Task: estimate the r2SCAN result for LaNi2Ir3 (P6/mmm, no. 191).
Answer: formation enthalpy -0.45 eV atom⁻¹

Q: What does r2SCAN give for VRh6Pt5 (Cmmm)?
A: The formation enthalpy is -0.22 eV atom⁻¹.